{"compound": "hexagonal Sc2PTe", "space_group": "P63/mmc, No. 194", "method": "r2SCAN", "mean atoms-in-molecules (AIM) charge on Sc [e]": 1.63, "mean atoms-in-molecules (AIM) charge on P [e]": -1.96, "mean atoms-in-molecules (AIM) charge on Te [e]": -1.30}
{"compound": "tetragonal VW2Al", "space_group": "P42/mmc, No. 131", "method": "r2SCAN", "mean atoms-in-molecules (AIM) charge on V [e]": 0.61, "mean atoms-in-molecules (AIM) charge on W [e]": -0.98, "mean atoms-in-molecules (AIM) charge on Al [e]": 1.36}
{"compound": "monoclinic Sr2Ag2USe5", "space_group": "C2/m, No. 12", "method": "r2SCAN+rVV10", "mean atoms-in-molecules (AIM) charge on Ag [e]": 0.26, "mean atoms-in-molecules (AIM) charge on Sr [e]": 1.53, "mean atoms-in-molecules (AIM) charge on U [e]": 1.94, "mean atoms-in-molecules (AIM) charge on Se [e]": -1.10}
{"compound": "orthorhombic Ba2Zn3Ge", "space_group": "Fmmm, No. 69", "method": "r2SCAN", "mean atoms-in-molecules (AIM) charge on Ba [e]": 1.20, "mean atoms-in-molecules (AIM) charge on Zn [e]": -0.41, "mean atoms-in-molecules (AIM) charge on Ge [e]": -1.16}
{"compound": "orthorhombic KZnAuSe2", "space_group": "Cmme, No. 67", "method": "r2SCAN+rVV10", "mean atoms-in-molecules (AIM) charge on K [e]": 0.85, "mean atoms-in-molecules (AIM) charge on Zn [e]": 0.79, "mean atoms-in-molecules (AIM) charge on Au [e]": -0.08, "mean atoms-in-molecules (AIM) charge on Se [e]": -0.78}
{"compound": "Hf6RhAs2", "space_group": "P-62m", "method": "r2SCAN", "mean atoms-in-molecules (AIM) charge on Hf [e]": 1.02, "mean atoms-in-molecules (AIM) charge on Rh [e]": -2.38, "mean atoms-in-molecules (AIM) charge on As [e]": -1.87}
{"compound": "tetragonal Zr12AgZn3", "space_group": "P4/mmm, No. 123", "method": "r2SCAN", "mean atoms-in-molecules (AIM) charge on Zr [e]": 0.49, "mean atoms-in-molecules (AIM) charge on Ag [e]": -1.69, "mean atoms-in-molecules (AIM) charge on Zn [e]": -1.39}
{"compound": "orthorhombic Ba2Rh3", "space_group": "Cmce, No. 64", "method": "r2SCAN", "mean atoms-in-molecules (AIM) charge on Ba [e]": 1.13, "mean atoms-in-molecules (AIM) charge on Rh [e]": -0.75}
{"compound": "monoclinic PoI", "space_group": "C2/m, No. 12", "method": "r2SCAN+rVV10", "mean atoms-in-molecules (AIM) charge on Po [e]": 0.34, "mean atoms-in-molecules (AIM) charge on I [e]": -0.34}
{"compound": "orthorhombic CuPdSnS4", "space_group": "Imma, No. 74", "method": "r2SCAN", "mean atoms-in-molecules (AIM) charge on Cu [e]": 0.60, "mean atoms-in-molecules (AIM) charge on Pd [e]": 0.54, "mean atoms-in-molecules (AIM) charge on Sn [e]": 1.67, "mean atoms-in-molecules (AIM) charge on S [e]": -0.70}
{"compound": "monoclinic MgCr2O7", "space_group": "P21, No. 4", "method": "r2SCAN", "mean atoms-in-molecules (AIM) charge on Mg [e]": 1.79, "mean atoms-in-molecules (AIM) charge on Cr [e]": 2.21, "mean atoms-in-molecules (AIM) charge on O [e]": -0.89}
{"compound": "orthorhombic BiCd2O2(PO4)", "space_group": "Cmc21, No. 36", "method": "r2SCAN", "mean atoms-in-molecules (AIM) charge on Bi [e]": 1.92, "mean atoms-in-molecules (AIM) charge on Cd [e]": 1.39, "mean atoms-in-molecules (AIM) charge on P [e]": 3.84, "mean atoms-in-molecules (AIM) charge on O [e]": -1.42}
{"compound": "Ni9AlAs2", "space_group": "P4/mmm", "method": "r2SCAN", "mean atoms-in-molecules (AIM) charge on Ni [e]": -0.19, "mean atoms-in-molecules (AIM) charge on Al [e]": 2.02, "mean atoms-in-molecules (AIM) charge on As [e]": -0.14}
{"compound": "monoclinic Sc4NS", "space_group": "C2/m, No. 12", "method": "r2SCAN", "mean atoms-in-molecules (AIM) charge on Sc [e]": 0.99, "mean atoms-in-molecules (AIM) charge on N [e]": -2.09, "mean atoms-in-molecules (AIM) charge on S [e]": -1.88}
{"compound": "tetragonal Pd9Zn2Sb", "space_group": "P4/mmm, No. 123", "method": "r2SCAN", "mean atoms-in-molecules (AIM) charge on Pd [e]": -0.20, "mean atoms-in-molecules (AIM) charge on Zn [e]": 0.57, "mean atoms-in-molecules (AIM) charge on Sb [e]": 0.70}
{"compound": "In2S", "space_group": "P31m", "method": "r2SCAN+rVV10", "mean atoms-in-molecules (AIM) charge on In [e]": 0.54, "mean atoms-in-molecules (AIM) charge on S [e]": -1.07}
{"compound": "tetragonal AuAlBi", "space_group": "P4/nmm, No. 129", "method": "r2SCAN", "mean atoms-in-molecules (AIM) charge on Au [e]": -2.06, "mean atoms-in-molecules (AIM) charge on Al [e]": 1.82, "mean atoms-in-molecules (AIM) charge on Bi [e]": 0.24}
{"compound": "La12InSi5", "space_group": "Immm", "method": "r2SCAN", "mean atoms-in-molecules (AIM) charge on La [e]": 0.87, "mean atoms-in-molecules (AIM) charge on In [e]": -2.06, "mean atoms-in-molecules (AIM) charge on Si [e]": -1.67}
{"compound": "orthorhombic GaTa2F11", "space_group": "Ibam, No. 72", "method": "r2SCAN", "mean atoms-in-molecules (AIM) charge on Ga [e]": 0.99, "mean atoms-in-molecules (AIM) charge on Ta [e]": 3.29, "mean atoms-in-molecules (AIM) charge on F [e]": -0.69}
{"compound": "C4H4ClNOS", "space_group": "P21/c", "method": "r2SCAN+rVV10", "mean atoms-in-molecules (AIM) charge on C [e]": 0.40, "mean atoms-in-molecules (AIM) charge on H [e]": 0.10, "mean atoms-in-molecules (AIM) charge on O [e]": -1.25, "mean atoms-in-molecules (AIM) charge on N [e]": -1.32, "mean atoms-in-molecules (AIM) charge on S [e]": 0.70, "mean atoms-in-molecules (AIM) charge on Cl [e]": -0.14}
{"compound": "Ag2ZnSiS4", "space_group": "Pc", "method": "r2SCAN", "mean atoms-in-molecules (AIM) charge on Ag [e]": 0.45, "mean atoms-in-molecules (AIM) charge on Zn [e]": 0.99, "mean atoms-in-molecules (AIM) charge on Si [e]": 2.68, "mean atoms-in-molecules (AIM) charge on S [e]": -1.14}
{"compound": "monoclinic CoPd3Ge4", "space_group": "Pm, No. 6", "method": "r2SCAN", "mean atoms-in-molecules (AIM) charge on Co [e]": -0.02, "mean atoms-in-molecules (AIM) charge on Pd [e]": -0.39, "mean atoms-in-molecules (AIM) charge on Ge [e]": 0.30}
{"compound": "orthorhombic Cs3Rb4Au5O2", "space_group": "Immm, No. 71", "method": "r2SCAN", "mean atoms-in-molecules (AIM) charge on Cs [e]": 0.78, "mean atoms-in-molecules (AIM) charge on Rb [e]": 0.80, "mean atoms-in-molecules (AIM) charge on Au [e]": -0.61, "mean atoms-in-molecules (AIM) charge on O [e]": -1.24}
{"compound": "tetragonal CuGaI4", "space_group": "I-4, No. 82", "method": "r2SCAN+rVV10", "mean atoms-in-molecules (AIM) charge on Cu [e]": 0.39, "mean atoms-in-molecules (AIM) charge on Ga [e]": 1.02, "mean atoms-in-molecules (AIM) charge on I [e]": -0.35}
{"compound": "orthorhombic Cs2Se2", "space_group": "Pbam, No. 55", "method": "r2SCAN+rVV10", "mean atoms-in-molecules (AIM) charge on Cs [e]": 0.76, "mean atoms-in-molecules (AIM) charge on Se [e]": -0.76}
{"compound": "monoclinic KTh2V3O12", "space_group": "C2/c, No. 15", "method": "r2SCAN", "mean atoms-in-molecules (AIM) charge on K [e]": 0.90, "mean atoms-in-molecules (AIM) charge on Th [e]": 2.89, "mean atoms-in-molecules (AIM) charge on V [e]": 2.25, "mean atoms-in-molecules (AIM) charge on O [e]": -1.12}
{"compound": "O-form P2O5", "method": "r2SCAN", "mean atoms-in-molecules (AIM) charge on P [e]": 3.86, "mean atoms-in-molecules (AIM) charge on O [e]": -1.55}
{"compound": "monoclinic CaRuF5", "space_group": "C2/c, No. 15", "method": "r2SCAN", "mean atoms-in-molecules (AIM) charge on Ca [e]": 1.71, "mean atoms-in-molecules (AIM) charge on Ru [e]": 1.84, "mean atoms-in-molecules (AIM) charge on F [e]": -0.71}
{"compound": "Sr2Ir3Sb4", "space_group": "Fmmm", "method": "r2SCAN", "mean atoms-in-molecules (AIM) charge on Sr [e]": 1.42, "mean atoms-in-molecules (AIM) charge on Ir [e]": -0.90, "mean atoms-in-molecules (AIM) charge on Sb [e]": -0.04}
{"compound": "Ta2Nb5V", "space_group": "I4/mmm", "method": "r2SCAN", "mean atoms-in-molecules (AIM) charge on Ta [e]": -0.15, "mean atoms-in-molecules (AIM) charge on Nb [e]": 0.01, "mean atoms-in-molecules (AIM) charge on V [e]": 0.25}
{"compound": "L12 Ag3Au", "space_group": "Pm-3m, No. 221", "method": "r2SCAN", "mean atoms-in-molecules (AIM) charge on Ag [e]": 0.12, "mean atoms-in-molecules (AIM) charge on Au [e]": -0.36}
{"compound": "rhombohedral Sc4PdCuGa2", "space_group": "R-3m, No. 166", "method": "r2SCAN", "mean atoms-in-molecules (AIM) charge on Sc [e]": 1.51, "mean atoms-in-molecules (AIM) charge on Pd [e]": -1.69, "mean atoms-in-molecules (AIM) charge on Cu [e]": -1.27, "mean atoms-in-molecules (AIM) charge on Ga [e]": -1.53}